K<sub>2</sub>NaZnH<sub>5</sub> [I4/mcm] by r2SCAN => per-atom electron population of the occupied K(3p) states 6.0, VBM-referenced center of mass of the occupied K 3p partial DOS -12.49 eV, per-atom electron population of the occupied Zn(3d) states 10, VBM-referenced center of mass of the occupied Zn 3d partial DOS -5.15 eV, per-atom electron population of the occupied H(1s) states 1.6, VBM-referenced center of mass of the occupied H 1s partial DOS -1.19 eV
Cu2U3O8(CO3)2(OH)2·4H2O [P-1] by r2SCAN+U+rVV10 => per-atom electron population of the occupied H(1s) states 0.3, VBM-referenced center of mass of the occupied H 1s partial DOS -7.05 eV, per-atom electron population of the occupied C(2p) states 1.4, VBM-referenced center of mass of the occupied C 2p partial DOS -6.24 eV, per-atom electron population of the occupied O(2p) states 4.7, VBM-referenced center of mass of the occupied O 2p partial DOS -3.14 eV
ScInSn<sub>2</sub>Cl<sub>8</sub> [P-1] by r2SCAN+rVV10 => per-atom electron population of the occupied Sc(3d) states 1.5, per-atom electron population of the occupied In(5s) states 2.0, VBM-referenced center of mass of the occupied In 5s partial DOS -1.81 eV, per-atom electron population of the occupied In(5p) states 0.7, per-atom electron population of the occupied Sn(5s) states 1.9, VBM-referenced center of mass of the occupied Sn 5s partial DOS -4.80 eV
monoclinic La<sub>2</sub>SiO<sub>5</sub> by r2SCAN => per-atom electron population of the occupied La(5d) states 1.1, VBM-referenced center of mass of the occupied La 5d partial DOS -2.11 eV, per-atom electron population of the occupied La(4f) states 0.2, VBM-referenced center of mass of the occupied La 4f partial DOS -1.06 eV, per-atom electron population of the occupied Si(3p) states 0.8, VBM-referenced center of mass of the occupied Si 3p partial DOS -3.63 eV
LaCe<sub>2</sub>CuN<sub>4</sub> [Cmcm] by r2SCAN => per-atom electron population of the occupied Ce(4f) states 1.0, VBM-referenced center of mass of the occupied Ce 4f partial DOS -0.93 eV, per-atom electron population of the occupied Cu(3d) states 9.5, VBM-referenced center of mass of the occupied Cu 3d partial DOS -2.22 eV, per-atom electron population of the occupied N(2p) states 3.9, VBM-referenced center of mass of the occupied N 2p partial DOS -1.93 eV
ScZrNiRu [Pmmm] by r2SCAN => per-atom electron population of the occupied Sc(3d) states 1.8, occupied Sc 3d band center relative to the Fermi level -2.32 eV, per-atom electron population of the occupied Zr(4d) states 3.0, occupied Zr 4d band center relative to the Fermi level -2.72 eV, per-atom electron population of the occupied Ni(3d) states 8.8, occupied Ni 3d band center relative to the Fermi level -2.17 eV
UI2Br2 [C2/c, no. 15] by r2SCAN+rVV10 => per-atom electron population of the occupied U(6d) states 2.3, per-atom electron population of the occupied U(5f) states 2.9, VBM-referenced center of mass of the occupied U 5f partial DOS -0.68 eV, per-atom electron population of the occupied I(5p) states 5.1, VBM-referenced center of mass of the occupied I 5p partial DOS -1.50 eV, per-atom electron population of the occupied Br(4p) states 5.2
C<sub>22</sub>H<sub>24</sub>Cl<sub>2</sub>Cu<sub>2</sub>F<sub>2</sub>N<sub>4</sub>O<sub>12</sub> [P-1] by r2SCAN+rVV10 => per-atom electron population of the occupied N(2p) states 3.5, VBM-referenced center of mass of the occupied N 2p partial DOS -5.24 eV, per-atom electron population of the occupied H(1s) states 0.6, VBM-referenced center of mass of the occupied H 1s partial DOS -5.91 eV, per-atom electron population of the occupied Cu(3d) states 9.3, VBM-referenced center of mass of the occupied Cu 3d partial DOS -2.51 eV
La2ZnGa10 [I4/mmm] by r2SCAN => per-atom electron population of the occupied Ga(4s) states 1.1, occupied Ga 4s band center relative to the Fermi level -6.94 eV, per-atom electron population of the occupied Ga(4p) states 2.1, occupied Ga 4p band center relative to the Fermi level -3.85 eV
Y<sub>2</sub>NiPdGa<sub>4</sub> [Amm2] by r2SCAN => per-atom electron population of the occupied Y(4d) states 2.1, occupied Y 4d band center relative to the Fermi level -2.49 eV, per-atom electron population of the occupied Ni(3d) states 8.8, occupied Ni 3d band center relative to the Fermi level -1.79 eV, per-atom electron population of the occupied Pd(4d) states 9.2, occupied Pd 4d band center relative to the Fermi level -3.73 eV
HfZrInC [P-3m1] by r2SCAN => per-atom electron population of the occupied Hf(5d) states 2.9, per-atom electron population of the occupied Zr(4d) states 2.9, occupied Zr 4d band center relative to the Fermi level -2.42 eV, per-atom electron population of the occupied In(5s) states 1.2, occupied In 5s band center relative to the Fermi level -5.28 eV, per-atom electron population of the occupied In(5p) states 2.2
Sr<sub>2</sub>CaAg<sub>9</sub> [R-3m] by r2SCAN => per-atom electron population of the occupied Ag(4d) states 9.9, occupied Ag 4d band center relative to the Fermi level -4.94 eV
Fe<sub>4</sub>Ni<sub>3</sub>Pt [Pmma] by r2SCAN => per-atom electron population of the occupied Fe(3d) states 6.7, occupied Fe 3d band center relative to the Fermi level -3.01 eV, per-atom electron population of the occupied Ni(3d) states 8.8, occupied Ni 3d band center relative to the Fermi level -2.20 eV, per-atom electron population of the occupied Pt(5d) states 9.0, occupied Pt 5d band center relative to the Fermi level -4.16 eV
Sr2Ag7In [P-4m2] by r2SCAN => per-atom electron population of the occupied Ag(4d) states 9.9, occupied Ag 4d band center relative to the Fermi level -4.86 eV, per-atom electron population of the occupied In(5s) states 1.6, occupied In 5s band center relative to the Fermi level -5.33 eV, per-atom electron population of the occupied In(5p) states 2.6, occupied In 5p band center relative to the Fermi level -2.44 eV
CsKGeS<sub>3</sub> [C2/m] by r2SCAN+rVV10 => per-atom electron population of the occupied Cs(5p) states 6.0, VBM-referenced center of mass of the occupied Cs 5p partial DOS -7.29 eV, per-atom electron population of the occupied K(3p) states 6.0, VBM-referenced center of mass of the occupied K 3p partial DOS -12.72 eV, per-atom electron population of the occupied Ge(4s) states 1.2, VBM-referenced center of mass of the occupied Ge 4s partial DOS -9.50 eV
La3RhPt8 [R-3m] by r2SCAN => per-atom electron population of the occupied La(5d) states 2.1, occupied La 5d band center relative to the Fermi level -3.30 eV, per-atom electron population of the occupied La(4f) states 0.2, occupied La 4f band center relative to the Fermi level -2.37 eV, per-atom electron population of the occupied Rh(4d) states 8.3, occupied Rh 4d band center relative to the Fermi level -2.39 eV